[DFT-PBEsol] W4Mo3 in C2/m: unit cell volume (14 atoms) = 218.0 Å³
[DFT-PBE] Li2PtAl in F-43m: unit cell volume (16 atoms) = 221.6 Å³